[DFT-PBEsol] cubic antiperovskite Sr₃NBi: unit cell volume (Z = 1) = 139.0 Å³, volume per atom = 27.79 Å³
[DFT-PBEsol] tetragonal La₂FeAlO₆ in P4/mmm: unit cell volume = 108.4 Å³, number of atoms in the cell = 10
[DFT-r2SCAN] delafossite CuInO₂ in R3̄m: cell volume (hexagonal axes) = 164.0 Å³, number of formula units Z = 3
[DFT (LDA)] ZrHfS4 in Pmmn: conventional cell volume (12 atoms) = 233.6 Å³
[SCAN] delta2-MoN: volume of the conventional unit cell = 40.12 Å³, number of atoms in the cell = 4, volume per atom = 10.03 Å³
[r2SCAN+rVV10] trigonal NiSe₂ in P3̄m1: volume of the unit cell (Z = 1) = 54.15 Å³
[r2SCAN+rVV10] triclinic BPTeSe₃ in P1: volume of the conventional unit cell (72 atoms) = 1724 Å³, volume per atom = 23.94 Å³
[DFT-r2SCAN] MgCd2O3 in P3m1: unit-cell volume (Z = 1) = 89.14 Å³, volume per atom = 14.86 Å³
[DFT-PBEsol] tetragonal RuPtNi₂ in P4/mmm: unit-cell volume (Z = 1) = 49.33 Å³, volume per atom = 12.33 Å³
[rVV10] Zr2GeAsTe2 in P-4m2: unit cell volume (6 atoms) = 138.2 Å³, volume per atom = 23.04 Å³
[DFT-PBEsol] Fe3NiN in Pm-3m: cell volume (Z = 1) = 51.23 Å³
[DFT-r2SCAN] tetragonal Sc₄FeCo in P4/mmm: volume of the conventional unit cell (6 atoms) = 116.5 Å³
[DFT-r2SCAN] Y3IrGe2 in Pnma: unit cell volume = 556.3 Å³, number of atoms in the cell = 24, volume per atom = 23.18 Å³
[DFT-PBEsol] Cs3Pt2Se4 in C2/c: cell volume (36 atoms) = 1253 Å³
[r2SCAN+rVV10] orthorhombic K₂HgTiO₄ in Amm2: cell volume V (Z = 2) = 252.2 Å³, volume per atom = 15.76 Å³
[DFT-r2SCAN] MnGeN2 in Pna21: cell volume V (Z = 4) = 189.4 Å³